Simulation summary

formula, space group, functional, nearest-neighbour bond length d(Co–Ge) [Å], nearest-neighbour bond length d(Ti–Co) [Å], nearest-neighbour bond length d(Ti–Ge) [Å]
monoclinic CoGe2Ti2, #12, DFT-r2SCAN, 2.27, 2.61, 2.61